DFT-r2SCAN predicts that monoclinic MgSrB2O5 (space group P21/c, No. 14) has an elastic stiffness constant C11 of 92.8 GPa, an elastic stiffness constant C12 of 45.2 GPa, an elastic stiffness constant C13 of 51.6 GPa, an elastic stiffness constant C22 of 213 GPa, an elastic stiffness constant C23 of 80.5 GPa and an elastic stiffness constant C33 of 235 GPa.
r2SCAN with HSE06 band edges gives Ge incorporated on the P sublattice in monoclinic SrP2 (space group P21/c, No. 14) (site 4e at 0.43 0.6 0.28) an emission linewidth at 300 K for hole capture by the -1 charge state of 0.26 eV.
HSE06+SOC predicts that p-type carriers in tetragonal GaNi2Zr2Sb (space group I-42d, No. 122) has a thermoelectric power (TEP) at 300 K with doping of 1e+18 per cubic centimetre of 653 μV K⁻¹, a thermoelectric power (TEP) at 300 K with doping of 1e+19 per cubic centimetre of 455 μV K⁻¹, a thermoelectric power (TEP) at 300 K with doping of 1e+20 per cubic centimetre of 259 μV K⁻¹ and a thermoelectric power (TEP) at 300 K with doping of 1e+21 per cubic centimetre of 92 μV K⁻¹.
r2SCAN+rVV10 predicts that RbKGeBr4 (space group I4mm) has an electron effective mass in the ab plane of 0.16 m_0 and an electron mass parallel to the c-axis of 9.0 m_0.